| formula | symmetry | functional | Reuss bulk modulus at 300 K from a machine-learning interatomic potential [GPa] |
|---|---|---|---|
| LuMnCo2 | Fm-3m | a learned potential, Reuss's bound at 300 K, on a structure that the potential relaxed and DFT didn't | 100.7 |
| sulvanite Cu3NbS4 | P-43m | a learned potential, Reuss's bound at 300 K, on a structure that the potential relaxed and DFT didn't | 39.2 |